Calculated properties

compound & space group & functional & remark & result \\
\hline
C14 SrMg$_{2}$ & - & PBEsol & - & conventional cell volume (12 atoms) 365.3 Å³ \\
ZrTi$_{3}$Sb$_{2}$As$_{2}$ & P3m1, no. 156 & r2SCAN & - & conventional cell volume 159.5 Å³; number of formula units Z 1 \\
Sc$_{2}$NiSi & P2$_{1}$/m, no. 11 & r2SCAN & - & conventional cell volume 139.9 Å³; number of atoms in the cell 8; volume per atom 17.49 Å³ \\
Y3Al3In2N8 & P2/m & HSE06 & - & conventional cell volume (16 atoms) 193.3 Å³; volume per atom 12.08 Å³ \\
TaCrN$_{2}$ & P$\bar{6}$m2, no. 187 & PBE & not the ground state & conventional cell volume 38.93 Å³; number of formula units Z 1 \\
Cs2CuNbSe4 & Fddd & r2SCAN0 & - & conventional cell volume 2204 Å³; number of formula units Z 8; volume per atom 34.43 Å³ \\
LaCo & P21/m & LDA & - & conventional cell volume (4 atoms) 79.34 Å³; volume per atom 19.84 Å³ \\
rock-salt hafnium monoboride & Fm$\bar{3}$m, no. 225 & PBE & - & conventional cell volume 113.0 Å³; number of atoms in the cell 8 \\
Cs$_{2}$NbOCl$_{5}$ & I4mm, no. 107 & SevenNet-l3i5 (machine-learned potential) & - & conventional cell volume 579.2 Å³; number of formula units Z 2 \\
YH$_{3}$O$_{3}$ & P6$_{3}$/m, no. 176 & MACE-MPA-0 (machine-learned potential) & - & conventional cell volume (14 atoms) 123.6 Å³ \\
CoFeO$_{2}$(OH)$_{2}$ & Pm, no. 6 & r2SCAN+rVV10 & - & conventional cell volume 60.56 Å³; number of atoms in the cell 8 \\
TlAlTe2 & I4/mcm & r2SCAN+rVV10 & - & conventional cell volume 495.4 Å³; number of atoms in the cell 16 \\